Q: What does r2SCAN+U give for the barium vanadium oxide BaV₁₃O₁₈ (space group P1̄, triclinic)?
A: The net moment is 0.00 μB/formula unit.

Task: estimate the DFT (r2SCAN) result for CsNa4Ca2Lu9O18 (space group C2/m).
Answer: net moment 0.00 μB/formula unit

Q: What does DFT (r2SCAN) give for the Mg-Zr-Ni compound MgZrNi₄ (space group F4̄3m, cubic)?
A: The net moment is 0.00 μB/formula unit.

Q: What does DFT (r2SCAN) give for the Sc-Ir-Tl compound Sc₄Ir₃Tl₂ (space group I4/mmm, tetragonal)?
A: The net moment is 0.00 μB/formula unit.

Task: estimate the DFT (r2SCAN) result for the Tm-Mn-Ga-Sn compound TmMn₆GaSn₅ (space group P6̄m2, hexagonal) (remark: 4f moments left out).
Answer: net moment 0.00 μB/formula unit

Q: What does DFT (r2SCAN) give for MnFe3VO8 (space group Cm)?
A: The net moment is 0.00 μB/formula unit.

Task: estimate the DFT (r2SCAN) result for the cesium tantalum molybdenum oxide CsTaMoO₆ (space group Ima2, orthorhombic).
Answer: net moment 0.00 μB/formula unit

Q: What does r2SCAN+rVV10 give for the bismuth ruthenium sulfide BiRuS (space group P2₁/c, monoclinic)?
A: The net moment is 0.00 μB/formula unit.

Task: estimate the HISS result for the W-Co-Pt compound W₂CoPt₉ (space group P4/mmm, tetragonal) (remark: another spin order may be lower).
Answer: net moment 0.65 μB/formula unit

Task: estimate the DFT (r2SCAN) result for Cu₃Ga₂(SeO₃)₆ (space group P2₁/c, monoclinic).
Answer: net moment 0.00 μB/formula unit

Task: estimate the DFT (r2SCAN) result for Ag2ZnIn2S5 (space group Cm).
Answer: net moment 0.00 μB/formula unit

Q: What does r2SCAN+D3 give for the magnesium zirconium iodide MgZr₃I₆ (space group R3̄, rhombohedral)?
A: The net moment is 0.00 μB/formula unit.